Calculated properties

AlCu (space group R-3m, no. 166) | PET-MAD-S 1.6 (machine-learned potential) | volume of the conventional unit cell (hexagonal axes) 80.23 Å³ | number of atoms in the cell 6
YScGe2O7 (space group C2) | SevenNet-0+D3(BJ) (machine-learned potential) | volume of the conventional unit cell 291.8 Å³ | number of formula units Z 2
Cs2InBiCl6 (space group P4/mmm, no. 123) | PET-OMAD-S (machine-learned potential) | volume of the conventional unit cell 343.3 Å³ | number of formula units Z 1
CuBi (space group R-3, no. 148) | DFT-LDA | cell volume V (hexagonal axes) 3427 Å³ | number of formula units Z 78 | volume per atom 21.97 Å³